Computed values

| Compound | Space group | Case | Method | Surface EA [eV] |
|---|---|---|---|---|
| SrV3O8 | C2/m | (101) surface, ending in 2 O over 2 O and V, from the bulk band edges | DFT-HSE06 | 5.2 |
| calcium dihydrogen arsenate | P$\bar{1}$ | (010) slab, terminated by a half-occupied layer of H over H and O, from the bulk band edges | DFT-r2SCAN | 3.2 |